{"formula": "KTl2I3", "sg": "Immm", "xc": "HSE06", "calculated least direct gap [eV]": 3.38, "calculated band gap with spin-orbit coupling [eV]": 2.87, "calculated least direct gap with spin-orbit coupling [eV]": 2.87}